Simulation summary

AgHg2AlS4 (I-42m), Nd on Hg's site, in the growth that favours it most by r²SCAN with HSE06 band edges → formation energy with the Fermi level at midgap 0.61 eV
CuScSb2S5 (Cmc21), Sn on Sb's site, site 4a at 0 0.35 0.78, in the growth that favours it most by r²SCAN+rVV10 with HSE06 band edges → formation energy with the Fermi level at midgap 0.28 eV
Na$_{2}$KBO$_{3}$ (Pmmn, orthorhombic), Si$_{\mathrm{B}}$, at the chemical potential limit most favorable to the defect by r²SCAN with HSE06 band edges → formation energy with the Fermi level at midgap 1.78 eV
FeSbS (P2$_{1}$/c, monoclinic), Se$_{\mathrm{S}}$, at the chemical potential limit most favorable to the defect by r²SCAN with HSE06 band edges → formation energy with the Fermi level at midgap 0.15 eV